We ran r2SCAN+rVV10 on Mo3NaS3 (C2/m) and found that its ρ_calc is 4.79 g/cc, its decomposition energy (negative if stable) is 39 meV atom⁻¹, its atomisation energy per atom is 4.88 eV per atom and its total DOS at the Fermi energy is 0.05 per eV per atom. When α-ErLiO2 is calculated with DFT-r2SCAN, the ρ_calc is 6.98 g/cc and the decomposition energy (negative if stable) is 16 meV atom⁻¹. When alpha-TiNI (Pmmn) is calculated with r2SCAN+D3, the ρ_calc is 5.03 g/cc and the decomposition energy (negative if stable) is -3 meV atom⁻¹. When ordered KAuTe0.5S0.5 (P-62m) is calculated with DFT-PBE, the ρ_calc is 5.49 g/cc, the decomposition energy (negative if stable) is 54 meV atom⁻¹, the atomisation energy per atom is 2.90 eV per atom and the total DOS at the Fermi energy is 0.018 per eV per atom. When ZrHf2S6 (P-31m) is calculated with DFT-r2SCAN, the ρ_calc is 4.98 g/cc, the decomposition energy (negative if stable) is 0 meV atom⁻¹ and the atomisation energy per atom is 5.82 eV per atom. When OsU (Pm-3m) is calculated with DFT-r2SCAN, the ρ_calc is 18.05 g/cc, the decomposition energy (negative if stable) is 170 meV atom⁻¹ and the atomisation energy per atom is 6.82 eV per atom. We ran DFT-r2SCAN on BeCoZr4 (I422) and found that its ρ_calc is 6.65 g/cc, its decomposition energy (negative if stable) is 69 meV atom⁻¹, its atomisation energy per atom is 5.30 eV per atom and its total DOS at the Fermi energy is 0.94 per eV per atom. When SrEuSe2 (R-3m) is calculated with r2SCAN+rVV10, the ρ_calc is 5.62 g/cc, the decomposition energy (negative if stable) is 11 meV atom⁻¹, the atomisation energy per atom is 4.80 eV per atom and the total DOS at the Fermi energy is 0.18 per eV per atom. When Tl5Pd11 (I4/mmm) is calculated with DFT-r2SCAN, the ρ_calc is 13.29 g/cc, the atomisation energy per atom is 3.71 eV per atom and the total DOS at the Fermi energy is 0.265 per eV per atom. We ran DFT-r2SCAN on Al27Pd26 (Pm-3m) and found that its ρ_calc is 7.63 g/cc, its decomposition energy (negative if stable) is 34 meV atom⁻¹, its atomisation energy per atom is 4.72 eV per atom and its total DOS at the Fermi energy is 0.27 per eV per atom. When Au3Na2KAs2 (R-3m) is calculated with DFT-r2SCAN, the ρ_calc is 7.14 g/cc, the decomposition energy (negative if stable) is -10 meV atom⁻¹ and the atomisation energy per atom is 2.90 eV per atom. We ran DFT-r2SCAN on SiO2 (P6_1) and found that its ρ_calc is 2.01 g/cc, its decomposition energy (negative if stable) is 12 meV atom⁻¹ and its atomisation energy per atom is 6.46 eV per atom. Experimentally, SiO2 (amorphous, fused quartz) has a density of 2200 kg/m³ (298 K). Experimentally, SiO2 (α-tridymite) has a cohesive energy of 6.3675 eV per atom (0 K). When Co2F5 (Immm) is calculated with r2SCAN+U, the ρ_calc is 3.98 g/cc and the decomposition energy (negative if stable) is 59 meV atom⁻¹. When SnSe (P2_13) is calculated with DFT-PBE, the ρ_calc is 4.84 g/cc, the decomposition energy (negative if stable) is 202 meV atom⁻¹ and the atomisation energy per atom is 3.13 eV per atom. In experiments on SnSe (Pnma), the density is 6.179 g/cm³ (273 K) and the cohesive energy is 619 kJ/mol (heats of formation). We ran r2SCAN+rVV10 on HgCaSi (P6_3/mmc) and found that its ρ_calc is 6.46 g/cc, its decomposition energy (negative if stable) is 40 meV atom⁻¹, its atomisation energy per atom is 3.05 eV per atom and its total DOS at the Fermi energy is 0.15 per eV per atom. We ran DFT-r2SCAN on Hf2Zr3Si5 (Cmcm) and found that its ρ_calc is 7.40 g/cc, its decomposition energy (negative if stable) is 2 meV atom⁻¹, its atomisation energy per atom is 6.24 eV per atom and its total DOS at the Fermi energy is 0.23 per eV per atom. When UHg2O4 (C2/m) is calculated with r2SCAN+rVV10, the ρ_calc is 10.97 g/cc, the decomposition energy (negative if stable) is -23 meV atom⁻¹ and the atomisation energy per atom is 4.70 eV per atom. When Hf9Ge5Te7 (P3m1) is calculated with r2SCAN+rVV10, the ρ_calc is 9.27 g/cc, the decomposition energy (negative if stable) is 36 meV atom⁻¹, the atomisation energy per atom is 5.50 eV per atom and the total DOS at the Fermi energy is 0.41 per eV per atom. When Cu2SiS3 (Imm2) is calculated with DFT-r2SCAN, the ρ_calc is 3.99 g/cc, the decomposition energy (negative if stable) is 17 meV atom⁻¹ and the atomisation energy per atom is 4.09 eV per atom. In experiments on Cu2SiS3 (wurtzite, P63mc), the density is 3.81 g/cm³ (high-temperature modification). When ZnLi2O2 (P-4m2) is calculated with DFT-r2SCAN, the ρ_calc is 3.93 g/cc, the decomposition energy (negative if stable) is 90 meV atom⁻¹ and the atomisation energy per atom is 3.84 eV per atom. We ran r2SCAN+U on Fe3P2O8Cl3 (P-1) and found that its ρ_calc is 2.24 g/cc and its decomposition energy (negative if stable) is 74 meV atom⁻¹. We ran r2SCAN+rVV10 on ordered Zr0.5Ti0.5NCl (P2_1/m) (nonmagnetic calculation) and found that its ρ_calc is 3.62 g/cc and its atomisation energy per atom is 5.85 eV per atom. We ran DFT-r2SCAN on K3AgP2O8 (C2/m) and found that its ρ_calc is 3.46 g/cc, its decomposition energy (negative if stable) is 63 meV atom⁻¹ and its atomisation energy per atom is 4.48 eV per atom. We ran DFT-r2SCAN on Pt2Tc (I4/mmm) and found that its ρ_calc is 18.24 g/cc, its decomposition energy (negative if stable) is 1 meV atom⁻¹, its atomisation energy per atom is 6.08 eV per atom and its total DOS at the Fermi energy is 0.79 per eV per atom. We ran DFT-PBE on Cd3PCl3 (P-3m1) and found that its ρ_calc is 4.15 g/cc, its decomposition energy (negative if stable) is -1 meV atom⁻¹ and its atomisation energy per atom is 2.22 eV per atom. Experimentally, Cd3PCl3 (trigonal, P-3) has a density of 4.4 g/cm³ (powder, measured density). When KRh(PO4)2 (C2/m) is calculated with DFT-r2SCAN, the ρ_calc is 3.37 g/cc, the decomposition energy (negative if stable) is 55 meV atom⁻¹ and the atomisation energy per atom is 4.84 eV per atom. We ran DFT-PBE on Mg2Li14Si3 (R3m) and found that its ρ_calc is 1.23 g/cc, its atomisation energy per atom is 2.22 eV per atom and its total DOS at the Fermi energy is 0.29 per eV per atom. When Cr2SbAsO6 (Pmc2_1) is calculated with DFT-r2SCAN, the ρ_calc is 6.00 g/cc, the decomposition energy (negative if stable) is 202 meV atom⁻¹ and the atomisation energy per atom is 4.64 eV per atom. When Li2BeTeBr2 (P63mc) is calculated with DFT-r2SCAN, the ρ_calc is 3.55 g/cc, the decomposition energy (negative if stable) is 50 meV atom⁻¹ and the atomisation energy per atom is 3.25 eV per atom. When SnMgLi2Te4 (P2/m) is calculated with r2SCAN+rVV10, the ρ_calc is 5.28 g/cc, the decomposition energy (negative if stable) is 69 meV atom⁻¹, the atomisation energy per atom is 3.03 eV per atom and the total DOS at the Fermi energy is 0.36 per eV per atom. When BaRaO2 (Pmmn) is calculated with DFT-r2SCAN, the ρ_calc is 7.33 g/cc, the decomposition energy (negative if stable) is 4 meV atom⁻¹ and the atomisation energy per atom is 4.93 eV per atom. We ran DFT-r2SCAN on GaNb4ScSi3 (Pc) and found that its ρ_calc is 6.37 g/cc, its decomposition energy (negative if stable) is 20 meV atom⁻¹, its atomisation energy per atom is 5.91 eV per atom and its total DOS at the Fermi energy is 0.21 per eV per atom.